[r²SCAN] CrO(SeO₄) (P-1, #2): electric field gradient Vzz at Se = -2.74 ×10²¹ V/m², asymmetry parameter of the electric field gradient at Se = 0.89
[r²SCAN] V₂IrN (R-3m, #166): electric field gradient Vzz at V = -0.98 ×10²¹ V/m², asymmetry parameter of the electric field gradient at V = 0.00, V quadrupolar coupling constant CQ (absolute value) = 1.23 MHz, maximum vanadium nuclear quadrupole resonance (NQR) frequency = 0.264 MHz, electric field gradient Vzz at N = 0.26 ×10²¹ V/m², asymmetry parameter of the electric field gradient at N = 0.00
[r²SCAN+rVV10] SmDyNCl₃ (C2/m, #12): electric field gradient Vzz at N = 1.77 ×10²¹ V/m², asymmetry parameter of the electric field gradient at N = 0.22, N quadrupolar coupling constant CQ (absolute value) = 0.873 MHz, maximum nitrogen nuclear quadrupole resonance (NQR) frequency = 0.702 MHz
[r²SCAN] Ti₂PdCu₃Al₂ (P-4m2, #115): electric field gradient Vzz at Ti = -1.02 ×10²¹ V/m², asymmetry parameter of the electric field gradient at Ti = 0.90, Ti quadrupolar coupling constant CQ (absolute value) = 6.09 MHz, maximum titanium nuclear quadrupole resonance (NQR) frequency = 1.19 MHz, electric field gradient Vzz at Pd = -0.87 ×10²¹ V/m², asymmetry parameter of the electric field gradient at Pd = 0.00
[r²SCAN+rVV10] CeGdSe₃ (Pnma, #62): electric field gradient Vzz at Gd = -5.63 ×10²¹ V/m², asymmetry parameter of the electric field gradient at Gd = 0.46, Gd quadrupolar coupling constant CQ (absolute value) = 173 MHz, maximum gadolinium nuclear quadrupole resonance (NQR) frequency = 89.4 MHz
[r²SCAN] KYO2 (R-3m): electric field gradient Vzz at O = 0.31 ×10²¹ V/m², asymmetry parameter of the electric field gradient at O = 0.00, O quadrupolar coupling constant CQ (absolute value) = 0.189 MHz, maximum oxygen nuclear quadrupole resonance (NQR) frequency = 0.057 MHz
[r²SCAN+rVV10] Fr₂La₆N₂Te₇ (C2/m, #12): electric field gradient Vzz at Fr = 12.1 ×10²¹ V/m², asymmetry parameter of the electric field gradient at Fr = 0.85, electric field gradient Vzz at N = -1.64 ×10²¹ V/m², asymmetry parameter of the electric field gradient at N = 0.69, N quadrupolar coupling constant CQ (absolute value) = 0.809 MHz, maximum nitrogen nuclear quadrupole resonance (NQR) frequency = 0.746 MHz
[r²SCAN] Pt8CuGa2 (C2/m): electric field gradient Vzz at Cu = -0.92 ×10²¹ V/m², asymmetry parameter of the electric field gradient at Cu = 0.03, Cu quadrupolar coupling constant CQ (absolute value) = 4.88 MHz, maximum copper nuclear quadrupole resonance (NQR) frequency = 2.44 MHz, electric field gradient Vzz at Ga = -5.43 ×10²¹ V/m², asymmetry parameter of the electric field gradient at Ga = 0.30
[r²SCAN] Eu₂Fe₂Ge₂C (C2/m, #12): electric field gradient Vzz at Eu = -4.16 ×10²¹ V/m², asymmetry parameter of the electric field gradient at Eu = 0.47, Eu quadrupolar coupling constant CQ (absolute value) = 90.8 MHz, maximum europium nuclear quadrupole resonance (NQR) frequency = 26.2 MHz, electric field gradient Vzz at Fe = -5.43 ×10²¹ V/m², asymmetry parameter of the electric field gradient at Fe = 0.29
[r²SCAN+rVV10] C₁₃H₁₁ClN₂O₂ (P2₁, #4): electric field gradient Vzz at Cl = 34.1 ×10²¹ V/m², asymmetry parameter of the electric field gradient at Cl = 0.13, Cl quadrupolar coupling constant CQ (absolute value) = 67.3 MHz, maximum chlorine nuclear quadrupole resonance (NQR) frequency = 33.7 MHz
[r²SCAN+rVV10] SrZnAsBr (R-3m, #166): electric field gradient Vzz at Br = 0.86 ×10²¹ V/m², asymmetry parameter of the electric field gradient at Br = 0.00, Br quadrupolar coupling constant CQ (absolute value) = 6.39 MHz, maximum bromine nuclear quadrupole resonance (NQR) frequency = 3.20 MHz
[r²SCAN] La2Cu (Cmcm): electric field gradient Vzz at Cu = -2.10 ×10²¹ V/m², asymmetry parameter of the electric field gradient at Cu = 0.12, Cu quadrupolar coupling constant CQ (absolute value) = 11.2 MHz, maximum copper nuclear quadrupole resonance (NQR) frequency = 5.60 MHz
[r²SCAN] Ba2Ni5Ge3 (Ibam): electric field gradient Vzz at Ba = -17.2 ×10²¹ V/m², asymmetry parameter of the electric field gradient at Ba = 0.32, Ba quadrupolar coupling constant CQ (absolute value) = 97.9 MHz, maximum barium nuclear quadrupole resonance (NQR) frequency = 49.8 MHz
[r²SCAN+rVV10] Ag3TiTe4 (P-43m): electric field gradient Vzz at Ag = -4.06 ×10²¹ V/m², asymmetry parameter of the electric field gradient at Ag = 0.00, electric field gradient Vzz at Ti = 0.00 ×10²¹ V/m², electric field gradient Vzz at Te = -18.8 ×10²¹ V/m², asymmetry parameter of the electric field gradient at Te = 0.00
[r²SCAN] Sc₄Cu₃In (R-3m, #166): electric field gradient Vzz at In = -2.52 ×10²¹ V/m², asymmetry parameter of the electric field gradient at In = 0.00, In quadrupolar coupling constant CQ (absolute value) = 47.0 MHz, maximum indium nuclear quadrupole resonance (NQR) frequency = 7.83 MHz
[r²SCAN+rVV10] Rb₂PbCdCl₆ (Fm-3m, #225): electric field gradient Vzz at Rb = 0.00 ×10²¹ V/m², electric field gradient Vzz at Pb = 0.00 ×10²¹ V/m², electric field gradient Vzz at Cd = 0.00 ×10²¹ V/m², electric field gradient Vzz at Cl = 9.46 ×10²¹ V/m², asymmetry parameter of the electric field gradient at Cl = 0.00, Cl quadrupolar coupling constant CQ (absolute value) = 18.7 MHz
[r²SCAN] Mn2FeAl (Imm2): electric field gradient Vzz at Fe = -1.06 ×10²¹ V/m², asymmetry parameter of the electric field gradient at Fe = 0.07, electric field gradient Vzz at Al = 0.50 ×10²¹ V/m², asymmetry parameter of the electric field gradient at Al = 0.33, Al quadrupolar coupling constant CQ (absolute value) = 1.78 MHz, maximum aluminum nuclear quadrupole resonance (NQR) frequency = 0.524 MHz
[r²SCAN+U+rVV10] Tl2FeSnCl6 (P-1): electric field gradient Vzz at Tl = -4.25 ×10²¹ V/m², asymmetry parameter of the electric field gradient at Tl = 0.19, electric field gradient Vzz at Fe = 18.4 ×10²¹ V/m², asymmetry parameter of the electric field gradient at Fe = 0.06, electric field gradient Vzz at Sn = 1.64 ×10²¹ V/m², asymmetry parameter of the electric field gradient at Sn = 0.81
[r²SCAN+rVV10] MgSb2Se4 (C2/m): electric field gradient Vzz at Mg = 1.01 ×10²¹ V/m², asymmetry parameter of the electric field gradient at Mg = 0.27, Mg quadrupolar coupling constant CQ (absolute value) = 4.86 MHz, maximum magnesium nuclear quadrupole resonance (NQR) frequency = 1.44 MHz, electric field gradient Vzz at Sb = -2.10 ×10²¹ V/m², asymmetry parameter of the electric field gradient at Sb = 0.35
[r²SCAN+rVV10] C22H12MnO8 (P-1): electric field gradient Vzz at Mn = -2.37 ×10²¹ V/m², asymmetry parameter of the electric field gradient at Mn = 0.68, Mn quadrupolar coupling constant CQ (absolute value) = 18.9 MHz, maximum manganese nuclear quadrupole resonance (NQR) frequency = 5.26 MHz
[r²SCAN] AgGa₇Al₃ (P3m1, #156): electric field gradient Vzz at Ag = -4.04 ×10²¹ V/m², asymmetry parameter of the electric field gradient at Ag = 0.00, electric field gradient Vzz at Al = -1.37 ×10²¹ V/m², asymmetry parameter of the electric field gradient at Al = 0.09, Al quadrupolar coupling constant CQ (absolute value) = 4.86 MHz, maximum aluminum nuclear quadrupole resonance (NQR) frequency = 1.45 MHz
[r²SCAN] La₂NiGa₄Sn₂ (I4/mmm, #139): electric field gradient Vzz at La = -1.20 ×10²¹ V/m², asymmetry parameter of the electric field gradient at La = 0.00, La quadrupolar coupling constant CQ (absolute value) = 5.98 MHz, maximum lanthanum nuclear quadrupole resonance (NQR) frequency = 1.28 MHz, electric field gradient Vzz at Ni = -0.02 ×10²¹ V/m², electric field gradient Vzz at Ga = 0.98 ×10²¹ V/m²
[r²SCAN+rVV10] Cs2AsH (Cmcm): electric field gradient Vzz at Cs = -1.14 ×10²¹ V/m², asymmetry parameter of the electric field gradient at Cs = 0.65, Cs quadrupolar coupling constant CQ (absolute value) = 0.094 MHz, maximum cesium nuclear quadrupole resonance (NQR) frequency = 0.019 MHz, electric field gradient Vzz at As = 28.2 ×10²¹ V/m², asymmetry parameter of the electric field gradient at As = 0.00
[r²SCAN] HfTiInC (P6₃mc, #186): electric field gradient Vzz at Hf = 14.4 ×10²¹ V/m², asymmetry parameter of the electric field gradient at Hf = 0.00, Hf quadrupolar coupling constant CQ (absolute value) = 1177 MHz, maximum hafnium nuclear quadrupole resonance (NQR) frequency = 252 MHz, electric field gradient Vzz at Ti = 2.02 ×10²¹ V/m², asymmetry parameter of the electric field gradient at Ti = 0.00
[r²SCAN] Cu₂Ag₅Au₄ (P2/m, #10): electric field gradient Vzz at Cu = 1.84 ×10²¹ V/m², asymmetry parameter of the electric field gradient at Cu = 0.51, Cu quadrupolar coupling constant CQ (absolute value) = 9.80 MHz, maximum copper nuclear quadrupole resonance (NQR) frequency = 5.11 MHz
[r²SCAN+U] BaAgFeF7 (Cc): electric field gradient Vzz at Fe = 2.59 ×10²¹ V/m², asymmetry parameter of the electric field gradient at Fe = 0.07
[r²SCAN+rVV10] SiAsPo₃ (R-3, #148): electric field gradient Vzz at Po = 57.6 ×10²¹ V/m², asymmetry parameter of the electric field gradient at Po = 0.19
[r²SCAN+rVV10] Ba6Zn6ZrS14 (I4/mcm): electric field gradient Vzz at Zr = -1.04 ×10²¹ V/m², asymmetry parameter of the electric field gradient at Zr = 0.00, Zr quadrupolar coupling constant CQ (absolute value) = 4.44 MHz, maximum zirconium nuclear quadrupole resonance (NQR) frequency = 1.33 MHz
[r²SCAN] LiWSbO₆ (Pbcn, #60): electric field gradient Vzz at Li = -0.024 ×10²¹ V/m², asymmetry parameter of the electric field gradient at Li = 0.83, Li quadrupolar coupling constant CQ (absolute value) = 0.023 MHz, maximum lithium nuclear quadrupole resonance (NQR) frequency = 0.013 MHz, electric field gradient Vzz at W = 25.2 ×10²¹ V/m², asymmetry parameter of the electric field gradient at W = 0.58
[r²SCAN] Zr₄Nb₂C₃As₃ (C2/c, #15): electric field gradient Vzz at Nb = 2.58 ×10²¹ V/m², asymmetry parameter of the electric field gradient at Nb = 0.49, Nb quadrupolar coupling constant CQ (absolute value) = 19.9 MHz, maximum niobium nuclear quadrupole resonance (NQR) frequency = 3.26 MHz
[r²SCAN+rVV10] C₂₀H₂₀AgF₆N₄P (I-4, #82): electric field gradient Vzz at Ag = 8.98 ×10²¹ V/m², asymmetry parameter of the electric field gradient at Ag = 0.00, electric field gradient Vzz at P = -0.38 ×10²¹ V/m², asymmetry parameter of the electric field gradient at P = 0.00, electric field gradient Vzz at N = -7.84 ×10²¹ V/m², asymmetry parameter of the electric field gradient at N = 0.30
[r²SCAN] La₂RuIrB₂N₂ (P-4m2, #115): electric field gradient Vzz at La = -7.45 ×10²¹ V/m², asymmetry parameter of the electric field gradient at La = 0.05, La quadrupolar coupling constant CQ (absolute value) = 37.1 MHz, maximum lanthanum nuclear quadrupole resonance (NQR) frequency = 7.95 MHz, electric field gradient Vzz at Ru = 14.3 ×10²¹ V/m², asymmetry parameter of the electric field gradient at Ru = 0.00